r2SCAN predicts that ScRh4Ge6 [I-42m] has a shortest Rh–Ge bond length of 2.38 Å and a shortest Sc–Rh bond length of 2.94 Å.
r2SCAN predicts that Sc2Co3Ga [P63/mmc] has a minimum Co–Co interatomic distance of 2.38 Å, a shortest Co–Ga bond length of 2.54 Å and a shortest Sc–Co bond length of 2.89 Å.
r2SCAN gives Fe₃Mo₅N₈ [C2/m] a shortest Mo–N bond length of 2.08 Å and a shortest Fe–N bond length of 2.14 Å.
r²SCAN+rVV10 predicts that La₄PdTe₃ [P2/c] has a shortest La–Pd bond length of 2.93 Å and a shortest La–Te bond length of 3.17 Å.
r²SCAN+rVV10 gives Ba3Fe3Se7 [P63mc] a shortest Fe–Se bond length of 2.32 Å and a shortest Ba–Se bond length of 3.17 Å.
r2SCAN predicts that Zr₂Rh₃Al [P6₃/mmc] has a shortest Rh–Al bond length of 2.51 Å and a shortest Zr–Rh bond length of 2.84 Å.
r2SCAN gives Ba₂CaRuO₆ [Fm-3m] a shortest Ru–O bond length of 1.91 Å, a shortest Ca–O bond length of 2.26 Å and a shortest Ba–O bond length of 2.95 Å.
r2SCAN predicts that Ti2MnCo3 [P63/mmc] has a minimum Co–Co interatomic distance of 2.34 Å, a shortest Mn–Co bond length of 2.38 Å and a shortest Ti–Co bond length of 2.69 Å.
r²SCAN+rVV10 predicts that CsRb₂As [P6₃/mmc] has a shortest Rb–As bond length of 3.47 Å and a shortest Cs–As bond length of 3.59 Å.
r2SCAN predicts that LaYMgAl [F-43m] has a shortest La–Al bond length of 3.28 Å and a shortest Y–Mg bond length of 3.28 Å.
r2SCAN gives Ba₂HoTaO₆ [I4/m] a shortest Ta–O bond length of 2.00 Å, a shortest Ho–O bond length of 2.23 Å and a shortest Ba–O bond length of 2.86 Å.
r2SCAN gives Sr₄Sn₄O₁₁ [P1] a shortest Sn–O bond length of 2.00 Å and a shortest Sr–O bond length of 2.46 Å.
r²SCAN+rVV10 gives C26H31NO3 [P1] a shortest C–H bond length of 1.08 Å, a shortest C–O bond length of 1.21 Å, a shortest C–N bond length of 1.34 Å and a minimum C–C interatomic distance of 1.39 Å.
r²SCAN+rVV10 gives Ti₂IrSe₆ [C2/m] a shortest Ti–Se bond length of 2.45 Å and a shortest Ir–Se bond length of 2.51 Å.
r²SCAN+rVV10 predicts that C₁₀H₁₂ClN₃O₃S [Cc] has a shortest H–Cl bond length of 2.04 Å.
r2SCAN gives Ni3RhZn [P21/m] a shortest Ni–Zn bond length of 2.47 Å and a shortest Ni–Rh bond length of 2.50 Å.
r2SCAN gives Sc₇SnS₅ [Cmcm] a shortest Sc–S bond length of 2.52 Å and a shortest Sc–Sn bond length of 2.92 Å.
r2SCAN predicts that Nb₃Ag [Cmmm] has a minimum Ag–Ag interatomic distance of 2.78 Å and a minimum Nb–Nb interatomic distance of 2.78 Å.
r2SCAN gives CaRh₃SnGe [P-6m2] a shortest Rh–Ge bond length of 2.50 Å, a shortest Rh–Sn bond length of 2.60 Å and a shortest Ca–Sn bond length of 3.32 Å.
r2SCAN predicts that HfAu6Zn5 [P2/m] has a shortest Au–Zn bond length of 2.69 Å and a shortest Hf–Au bond length of 2.82 Å.
r²SCAN+rVV10 gives Cs₃Y₃ThTe₈ [R-3m] a shortest Y–Te bond length of 3.09 Å, a shortest Th–Te bond length of 3.15 Å and a shortest Cs–Te bond length of 3.79 Å.
r²SCAN+U predicts that BaCrP2O7 [P-1] has a shortest P–O bond length of 1.49 Å, a shortest Cr–O bond length of 2.03 Å and a shortest Ba–O bond length of 2.68 Å.
r2SCAN predicts that Rh3Zn5 [Cmmm] has a shortest Rh–Zn bond length of 2.52 Å and a minimum Zn–Zn interatomic distance of 2.58 Å.
r2SCAN predicts that Y₄PtAsS₂ [P2/m] has a shortest Y–Pt bond length of 2.82 Å, a shortest Y–S bond length of 2.83 Å and a shortest Y–As bond length of 2.85 Å.
r²SCAN+U gives Na₂TlFeF₆ [R3] a shortest Fe–F bond length of 1.93 Å, a shortest Na–F bond length of 2.22 Å and a shortest Tl–F bond length of 2.58 Å.
r2SCAN predicts that Zr₄SnSi [P4/mcc] has a minimum Si–Si interatomic distance of 2.77 Å, a minimum Sn–Sn interatomic distance of 2.77 Å and a shortest Zr–Si bond length of 2.82 Å.
r²SCAN+rVV10 predicts that Ba₈RhAu₂ [C2/m] has a shortest Ba–Rh bond length of 2.99 Å and a shortest Ba–Au bond length of 3.17 Å.
r²SCAN+rVV10 gives RbCa₂Cl₅ [Immm] a shortest Ca–Cl bond length of 2.68 Å and a shortest Rb–Cl bond length of 3.48 Å.
r2SCAN gives La₃Cu₄P₄ [Immm] a shortest Cu–P bond length of 2.31 Å, a shortest La–Cu bond length of 3.09 Å and a shortest La–P bond length of 3.12 Å.
r2SCAN predicts that Ba₃Au₄ [R-3] has a minimum Au–Au interatomic distance of 3.13 Å and a shortest Ba–Au bond length of 3.21 Å.
r²SCAN+rVV10 predicts that GdTe₃ [Cmcm] has a minimum Te–Te interatomic distance of 3.06 Å and a shortest Gd–Te bond length of 3.20 Å.
r2SCAN predicts that Sc₆CSb₂ [Fm-3m] has a shortest Sc–C bond length of 2.25 Å and a shortest Sc–Sb bond length of 3.19 Å.